DFT results

- HgBeTe2 (I-42d, tetragonal), at 300 K: r2SCAN+rVV10 lattice thermal conductivity 1.7 W/(m K), isotopically pure lattice thermal conductivity 1.7 W/(m K), lattice thermal conductivity in 100 nm grains 0.90 W/(m K), lattice thermal diffusivity 1.2 mm²/s, isochoric heat capacity 1.37 MJ/(m³ K), heat capacity weighted anharmonic linewidth percent of frequency 2.4